[r2SCAN+rVV10] RbAgTe [P63/mmc]: constant-volume specific heat capacity at 298 K = 0.229 J/(g K)
[r2SCAN] antifluorite dilithium oxide: constant-volume specific heat capacity at 298 K = 1.72 J/(g K)
[r2SCAN] KNaTiO₃ [#15]: constant-volume specific heat capacity at 298 K = 0.756 J/(g K)
[r2SCAN+rVV10] Ag₃VTe₄ [#215]: constant-volume specific heat capacity at 298 K = 0.217 J/(g K)
[r2SCAN+rVV10] thallium cyanamide [#2]: constant-volume specific heat capacity at 298 K = 0.215 J/(g K)
[r2SCAN] 2H beta-cuprous thiocyanate: constant-volume specific heat capacity at 298 K = 0.636 J/(g K)
[r2SCAN+U] Mg₂CrV₃O₈ [#148]: constant-volume specific heat capacity at 298 K = 0.664 J/(g K)
[r2SCAN+rVV10] K₂LaBiTe₄ [#10]: constant-volume specific heat capacity at 298 K = 0.209 J/(g K)